DFT results

| Crystal | Symmetry | Method | Result |
|---|---|---|---|
| Y2CoGe | Amm2, #38 | r²SCAN + spin-orbit coupling | orbital moment μL of Co for spins parallel to the c axis 0.092 μB; orbital moment μL of Ge for spins parallel to the c axis -0.001 μB; orbital moment of Co for a-axis magnetisation 0.077 μB |
| Ba4AuSe3 | Pm-3m | r²SCAN + spin-orbit coupling | orbital moment of Au for a-axis magnetisation -0.079 μB |
| NbCoAl2 | P4/mmm | r²SCAN + spin-orbit coupling | orbital moment μL of Co for spins parallel to the c axis 0.019 μB |
| KFeHfS3 | P21/m, #11 | r²SCAN + spin-orbit coupling | Fe orbital magnetic moment (spin quantization axis along [1 0 0.21]) 0.073 μB; Hf orbital magnetic moment (spin quantization axis along [1 0 0.21]) -0.019 μB; μ_orb of Fe (spins ∥ b) 0.071 μB; μ_orb of Hf (spins ∥ b) -0.016 μB |
| Mn4TiS8 | R-3m, #166 | r²SCAN + spin-orbit coupling | orbital moment μL of Ti for spins parallel to the c axis -0.008 μB; orbital moment of Ti for a-axis magnetisation -0.011 μB |
| chromium antimonate | I-4m2, #119 | r²SCAN + spin-orbit coupling | orbital moment μL of Cr for spins parallel to the c axis -0.027 μB; orbital moment of Cr for a-axis magnetisation -0.027 μB |
| Mn3Pd4Pt | Cmmm, #65 | r²SCAN + spin-orbit coupling | orbital moment μL of Pt for spins parallel to the c axis -0.033 μB; μ_orb of Pt (spins ∥ b) -0.011 μB |
| MnRhSn | P63/mmc, #194 | r²SCAN + spin-orbit coupling | orbital moment μL of Rh for spins parallel to the c axis 0.008 μB; orbital moment of Rh for a-axis magnetisation 0.011 μB |
| V2MoAu | P4/nmm, #129 | r²SCAN + spin-orbit coupling | orbital moment of Au for a-axis magnetisation 0.002 μB |
| Al2CrS4 | Imma, #74 | r²SCAN + spin-orbit coupling | orbital moment μL of Cr for spins parallel to the c axis -0.023 μB |
| Cr2FeIrN | Pmm2, #25 | r²SCAN + spin-orbit coupling | orbital moment μL of Fe for spins parallel to the c axis 0.040 μB |
| RaCrS2 | P4/nmm | r²SCAN + spin-orbit coupling | orbital moment μL of Cr for spins parallel to the c axis -0.024 μB |
| TiV2Cr2 | Cmcm | r²SCAN + spin-orbit coupling | orbital moment μL of Ti for spins parallel to the c axis 0.004 μB; orbital moment of Ti for a-axis magnetisation 0.003 μB |
| CaRuVO6 | P-31c, #163 | r²SCAN + spin-orbit coupling | V orbital magnetic moment (spin quantization axis along [1 0 −0.01]) 0.002 μB; O orbital magnetic moment (spin quantization axis along [1 0 −0.01]) 0.003 μB |
| VMn2Ga5 | I4/mmm, #139 | r²SCAN + spin-orbit coupling | orbital moment μL of V for spins parallel to the c axis -0.027 μB; orbital moment of V for a-axis magnetisation -0.027 μB |
| Co2FeSi | P4/mmm, #123 | r²SCAN + spin-orbit coupling | orbital moment μL of Si for spins parallel to the c axis -0.002 μB; orbital moment of Si for a-axis magnetisation -0.002 μB |
| VSeS | R-3m, #166 | r²SCAN + spin-orbit coupling | orbital moment μL of V for spins parallel to the c axis -0.016 μB; m_orb(V) for M ∥ [1 −1 0] -0.021 μB |
| NiAs-type CoSe | P63/mmc | r²SCAN + spin-orbit coupling | orbital moment μL of Co for spins parallel to the c axis 0.064 μB; orbital moment of Co for a-axis magnetisation 0.056 μB |
| Pd4Pt3Ag | C2/m, #12 | r²SCAN + spin-orbit coupling | μ_orb of Ag (spins ∥ b) 0.000 μB |
| Ca2Co | I4/mmm, #139 | r²SCAN + spin-orbit coupling | orbital moment μL of Co for spins parallel to the c axis 0.071 μB; orbital moment of Co for a-axis magnetisation 0.078 μB |
| LaCo3SiB | P6/mmm, #191 | r²SCAN + spin-orbit coupling | orbital moment μL of Co for spins parallel to the c axis 0.004 μB |
| YCrWO6 | P-31c, #163 | r²SCAN + spin-orbit coupling | orbital moment μL of Cr for spins parallel to the c axis -0.026 μB; orbital moment μL of W for spins parallel to the c axis -0.006 μB; m_orb(Cr) for M ∥ [1 −1 0] -0.025 μB; m_orb(W) for M ∥ [1 −1 0] -0.006 μB |
| VMnCo2 | Fm-3m, #225 | r²SCAN + spin-orbit coupling | orbital moment of V for a-axis magnetisation -0.005 μB; orbital moment of Mn for a-axis magnetisation 0.009 μB; orbital moment of Co for a-axis magnetisation 0.040 μB |
| CrFe2Ir | I-4m2, #119 | r²SCAN + spin-orbit coupling | orbital moment μL of Cr for spins parallel to the c axis 0.002 μB |
| Hf6CrAl2 | P-62m, #189 | r²SCAN + spin-orbit coupling | m_orb(Cr) for M ∥ [210] -0.095 μB; μ_orb of Cr (spins ∥ b) -0.094 μB |
| V2MoMn | Fm-3m | r²SCAN + spin-orbit coupling | orbital moment of V for a-axis magnetisation -0.023 μB; orbital moment of Mo for a-axis magnetisation -0.006 μB; orbital moment of Mn for a-axis magnetisation 0.010 μB |
| VFeNiSi | F-43m, #216 | r²SCAN + spin-orbit coupling | μ_orb of V (spins ∥ b) -0.003 μB; μ_orb of Ni (spins ∥ b) 0.017 μB; orbital moment of V for a-axis magnetisation -0.003 μB |
| Ni12PtGe3 | P4/mmm, #123 | r²SCAN + spin-orbit coupling | orbital moment μL of Pt for spins parallel to the c axis 0.127 μB; orbital moment of Pt for a-axis magnetisation 0.166 μB |
| V2PTe2 | R-3m, #166 | r²SCAN + spin-orbit coupling | V orbital magnetic moment (spin quantization axis along [0.50 1 0]) -0.004 μB |
| Fe3Si | Pm-3m | r²SCAN + spin-orbit coupling | orbital moment of Fe for a-axis magnetisation 0.043 μB; orbital moment of Si for a-axis magnetisation 0.002 μB |
| MnCoAl5 | P4/mmm, #123 | r²SCAN + spin-orbit coupling | orbital moment μL of Co for spins parallel to the c axis 0.009 μB; orbital moment of Co for a-axis magnetisation 0.006 μB |
| FeCoAl2 | Pmma, #51 | r²SCAN + spin-orbit coupling | μ_orb of Fe (spins ∥ b) 0.054 μB |